First-principles data

## TaNb3Ga4 (No. 8)
GGA-PBEsol results
volume of the conventional unit cell: 257.9 Å³
number of formula units Z: 2

## SrCuSb (No. 194)
HSEsol results
volume of the conventional unit cell (6 atoms): 152.3 Å³

## SrZn2Ge2 (I4/mmm)
r²SCAN results
volume of the conventional unit cell: 202.9 Å³
number of formula units Z: 2
volume per atom: 20.29 Å³

## CsSmCdSe3 (Cmcm)
r2SCAN+D3 results
volume of the conventional unit cell: 767.0 Å³
number of atoms in the cell: 24

## rocksalt barium selenide
PET-OMAD-S (machine-learned potential) results
volume of the conventional unit cell (Z = 4): 282.5 Å³
volume per atom: 35.31 Å³

## K2PaU2Se6 (No. 12)
r2SCAN+rVV10 results
volume of the conventional unit cell: 712.6 Å³
number of atoms in the cell: 22
volume per atom: 32.39 Å³

## copper disulfide (No. 58)
GGA-PBE results
volume of the conventional unit cell (Z = 2): 100.3 Å³
volume per atom: 16.72 Å³

## C14H4F6N4 (No. 2)
r2SCAN+D3(BJ) results
volume of the conventional unit cell (28 atoms): 301.3 Å³
volume per atom: 10.76 Å³